Simulation summary

Q: What does r2SCAN give for LaAcRu4 (F-43m)?
A: The cell volume (24 atoms) is 472.3 Å³ and the volume per atom is 19.68 Å³.